DFT results

| compound | theory | remark | valence offset (film less substrate) [eV] | conduction offset (film less substrate) [eV] |
|---|---|---|---|---|
| calcium molybdate (112) [I41/a]/yttrium niobate (22-1) [C2/c], fit 2 | r2SCAN+rVV10 with HSE06 band edges | - | -0.566 | -0.930 |
| I4/mmm Li2CN2(213) on F-43m GaN(110) | r2SCAN+rVV10 with HSE06 band edges | - | -0.31 | 1.60 |
| AgScO2(11-20) [R-3m]/titanium dioxide (100) [P42/mnm] | r2SCAN+rVV10 with HSE06 band edges | - | 0.794 | 0.942 |
| I-42d CuGaS2(110) on Fd-3m Si(110) | r2SCAN+rVV10 with dielectric-dependent hybrid r2SCAN band edges | not checked against measurements | -0.70 | 0.48 |
| potassium hexachloropalladate(IV) (111) [Fm-3m]/InGaO3(0001) [P63/mmc] | r2SCAN+rVV10 with HSE06 band edges | - | 0.0535 | -1.11 |
| BiGaO3(100) [Pcca]/disilicon dinitride oxide (110) [Cmc21] | r2SCAN+rVV10 with HSE06 band edges | - | 0.52 | -3.19 |
| gallium nitride (0001)A [P63mc]/lithium phosphate (101) [Pnma] | r2SCAN+rVV10 with HSE06 band edges | - | 2.27 | -2.49 |
| F-43m NbRuSb(110) on Fm-3m GeTe(110), fit 4 | r2SCAN+rVV10 with HSE06 band edges | - | -0.521 | 0.191 |
| zinc selenide (100) [F-43m]/copper cadmium tin sulfide (001) [I-42m] | r2SCAN+rVV10 with HSE06 band edges | - | 0.373 | 1.65 |
| Zn3Mo2O9(001) [P21/m]/RuAl2(001) [Fddd] | r2SCAN+rVV10 with HSE06 band edges | - | -2.99 | 0.82 |
| P-3m1 SnSe2(0001) on P63/mmc SrCuAs(0001) | r2SCAN+rVV10 with HSE06 band edges | - | -1.24 | -0.495 |
| P42/mnm SnO2(110) on P-4m2 Ga2AsP(100) [zincblende (110)] | r2SCAN+rVV10 with HSE06 band edges | - | -2.74 | -1.65 |
| Fddd Sc2Se3(001) on Fd-3m Si(110), fit 2 | r2SCAN+rVV10 with HSE06 band edges | - | -0.714 | -0.580 |
| R-3c Al2O3(0001) on P-3m1 CaMg2Sb2(0001) | r2SCAN+rVV10 with HSE06 band edges | - | -4.53 | 2.49 |
| Ba3TiS5(001) [I4/mcm]/calcium chloride (010) [Pnnm] | r2SCAN+rVV10 with HSE06 band edges | - | 3.01 | -1.83 |
| magnesium bromide (0001) [P-3m1]/tellurium(10-10) [P3121] | r2SCAN+rVV10 with HSE06 band edges | - | -3.30 | 1.75 |